formula & space group & system & method & remark & result \\
\hline
cubic potassium bromide (100)/cubic sodium bromide (100) stack & - & - & r2SCAN+rVV10 with HSE06 band edges & - & valence band lineup (film measured from the substrate) -0.0211 eV; conduction band lineup (film measured from the substrate) 0.157 eV \\
tetragonal Y-Rh-Ir-Ga compound Y$_{2}$Rh$_{3}$IrGa$_{4}$ & P-4m2, No. 115 & - & DFT-r2SCAN & - & n(Y 4d) per atom summed over filled states 1.8; normalized first moment of the occupied Y 4d projected density of states about E$_{F}$ -2.77 eV; n(Rh 4d) per atom summed over filled states 8.4; normalized first moment of the occupied Rh 4d projected density of states about E$_{F}$ -2.61 eV; n(Ir 5d) per atom summed over filled states 8.1; normalized first moment of the occupied Ir 5d projected density of states about E$_{F}$ -2.79 eV \\
tetragonal As1 In2 P1 & I-42d, No. 122 & - & DFT-r2SCAN & - & hole polaron binding energy (Fröhlich model) 9 meV; Fröhlich polaron binding energy E$_{p}$ (electron) 3 meV \\
TaCrP & Pnma & - & r2SCAN with spin–orbit coupling & - & orbital magnetic moment of tantalum with spins along the b axis -0.007 μ_B; Ta orbital moment for magnetization along the a axis -0.004 μ_B \\
trigonal barium mercury fluoride (BaHg$_{2}$F$_{6}$) & P-31m, No. 162 & - & DFT-r2SCAN & - & formation energy -2.40 eV atom⁻¹ \\
rhombohedral gallium chromium fluoride (GaCrF$_{6}$) & R-3, No. 148 & - & r2SCAN+U & - & calculated E$_{g}$ (direct) 3.60 eV; bandgap calculated with spin–orbit coupling (SOC) 3.60 eV \\
tetragonal mercury beryllium sulfide (HgBeS$_{2}$) & I-42d, No. 122 & - & DFT-r2SCAN & - & ε$_{s}$ 14.9 \\
Fr2AgSbCl6 & Fm-3m & - & DFT-HSE06 & - & calculated E$_{g}$ (direct) 3.27 eV; bandgap calculated with spin–orbit coupling (SOC) 2.13 eV; calculated direct band gap with SOC 3.19 eV \\
tetragonal lithium zirconium germanide (LiZrGe) & P4/nmm, No. 129 & - & r2SCAN+D4 & - & shear modulus 56 GPa; Young's modulus 138 GPa \\
tetragonal Rb-Ca-Mg-Bi compound Rb$_{2}$CaMgBi$_{2}$ & P-4m2, No. 115 & - & DFT-r2SCAN & - & bulk modulus K 19 GPa \\
orthorhombic In5 P3 S3 & Pmm2, No. 25 & - & r2SCAN+rVV10 and r2SCAN & signs depend on the cell's orientation & piezoelectric stress constant (e$_{15}$) -0.13 C/m²; piezoelectric stress constant (e$_{24}$) -0.31 C/m²; piezoelectric stress constant (e$_{31}$) 0.11 C/m²; piezoelectric stress constant (e$_{32}$) -0.12 C/m²; piezoelectric stress constant (e$_{33}$) 0.03 C/m² \\
orthorhombic rubidium gold oxide (RbAuO$_{2}$) & Cmcm, No. 63 & p-type carriers & HSE06 with spin–orbit coupling & - & 300 K Seebeck coefficient when doped to 1e+18 carriers per cubic centimeter 722 μV/K; 300 K Seebeck coefficient when doped to 1e+19 carriers per cubic centimeter 524 μV/K; 300 K Seebeck coefficient when doped to 1e+20 carriers per cubic centimeter 326 μV/K; 300 K Seebeck coefficient when doped to 1e+21 carriers per cubic centimeter 136 μV/K \\